We ran PBEsol on YInTeSe (R3m) and found that its unit cell volume (hexagonal axes) is 352.9 Å³ and its number of atoms in the cell is 12.
We ran optB86b-vdW on LaInBr4 (lanthanum indium bromide) (P2/c, #13) and found that its unit cell volume (12 atoms) is 413.2 Å³.
When Ba2Sr3(BO3)3Cl (C2221, #20) is calculated with r²SCAN, the unit cell volume is 1133 Å³, the number of atoms in the cell is 72 and the volume per atom is 15.73 Å³.
When YPtSn (P63mc) is calculated with optB86b-vdW, the unit cell volume (6 atoms) is 131.5 Å³.
When CsCaNpBr6 (cesium calcium neptunium bromide) (P-31c, #163) is calculated with r²SCAN+U, the unit cell volume is 789.8 Å³ and the number of formula units Z is 2.
When CdGeAs2 (cadmium germanium diarsenide) (Aem2, #39) is calculated with r²SCAN, the unit cell volume (32 atoms) is 816.5 Å³.
We ran r²SCAN on chalcopyrite CdSnP2 (I-42d) and found that its unit cell volume (Z = 4) is 408.3 Å³.
We ran r²SCAN on Ba2Ni7P4 (barium nickel phosphide) (Pmn21, #31) and found that its unit cell volume (Z = 2) is 405.6 Å³.
We ran PBEsol+D3 on BaSr4N2Te2 (C2/m, #12) (remark: doubtful: it relaxed to a cell whose proportions differ from the given one's by over 8%) and found that its unit cell volume (Z = 2) is 518.2 Å³ and its volume per atom is 28.79 Å³.
We ran r²SCAN+rVV10 on chalcopyrite zinc silicon nitride and found that its unit cell volume (16 atoms) is 162.9 Å³ and its volume per atom is 10.18 Å³.
We ran LDA on NaLuS2 (sodium lutetium sulfide) (C2/m, #12) and found that its unit cell volume is 162.3 Å³, its number of formula units Z is 2 and its volume per atom is 20.29 Å³.
We ran r²SCAN on Sn2SeSO10 (C2, #5) and found that its unit cell volume (28 atoms) is 385.8 Å³.
When Sr2CaNi3Si6 (strontium calcium nickel silicide) (C2/m, #12) is calculated with PBEsol, the unit cell volume (24 atoms) is 432.9 Å³.
When TaWN2 (tantalum tungsten nitride) (P-3m1, #164) is calculated with MACE-MPA-0 (machine-learned potential), the unit cell volume is 41.75 Å³, the number of formula units Z is 1 and the volume per atom is 10.44 Å³.
We ran LDA on VMoS4 (vanadium molybdenum sulfide) (C2/m, #12) and found that its unit cell volume (Z = 2) is 192.9 Å³ and its volume per atom is 16.08 Å³.
When the Nb-Ti-Mo compound NbTiMo4 (P3m1, #156) is calculated with PET-MAD-S 1.6 (machine-learned potential), the unit cell volume is 96.58 Å³ and the number of formula units Z is 1.
We ran HSE03 on VCu3 (I4/mmm) and found that its unit cell volume is 97.24 Å³ and its number of atoms in the cell is 8.
We ran HSE06 on SnSi6C (Pm, #6) and found that its unit cell volume is 147.8 Å³ and its number of formula units Z is 1.
We ran vdW-DF2 on Nd2Te3 (neodymium sesquitelluride) (Pnma, #62) and found that its unit cell volume is 724.2 Å³ and its number of formula units Z is 4.
We ran r²SCAN+U+rVV10 on Cu2AuF8 (copper gold fluoride) (P-1, #2) and found that its unit cell volume is 140.1 Å³ and its number of formula units Z is 1.
When the Hf-Zn compound HfZn8 (I4/mmm, #139) is calculated with r²SCAN, the unit cell volume (18 atoms) is 269.3 Å³ and the volume per atom is 14.96 Å³.
When Na3Sc2InSe6 (C2/m) is calculated with r²SCAN, the unit cell volume is 561.4 Å³, the number of atoms in the cell is 24 and the volume per atom is 23.39 Å³.
When Ta2NbCN2 (P3m1, #156) is calculated with PBE, the unit cell volume is 66.84 Å³, the number of formula units Z is 1 and the volume per atom is 11.14 Å³.
We ran r²SCAN on SiSn (R-3m) and found that its unit cell volume (hexagonal axes) is 325.3 Å³ and its number of atoms in the cell is 12.
When TiN2 (titanium dinitride) (Pnnm, #58) is calculated with r²SCAN, the unit cell volume is 57.64 Å³ and the number of atoms in the cell is 6.
When SbAl2P3 (P3m1, #156) is calculated with LDA, the unit cell volume (6 atoms) is 136.7 Å³ and the volume per atom is 22.79 Å³.
When CsRbH2 (cesium rubidium hydride) (P4/mmm, #123) is calculated with r²SCAN+D3(BJ), the unit cell volume is 116.0 Å³, the number of formula units Z is 1 and the volume per atom is 28.99 Å³.
When the Ti-Cu-Ni compound Ti12Cu3Ni (I4/mmm, #139) is calculated with HSE12s, the unit cell volume (Z = 2) is 500.5 Å³ and the volume per atom is 15.64 Å³.
When Ca2PdZrO6 (calcium palladium zirconium oxide) (R-3, #148) is calculated with r²SCAN, the unit cell volume (hexagonal axes, Z = 3) is 366.9 Å³.
We ran r²SCAN on Cs2LaPd5As2 (cesium lanthanum palladium arsenide) (Cmcm, #63) and found that its unit cell volume (40 atoms) is 1007 Å³.
When WPt12 (Im-3) is calculated with EAM (force field), the unit cell volume (26 atoms) is 420.6 Å³.
We ran RPBE on cubic zirconium oxide and found that its unit cell volume (12 atoms) is 136.6 Å³.